MnCoPtSn (P42/mmc) by r²SCAN → magnetic moment 1.4 μ_B/atom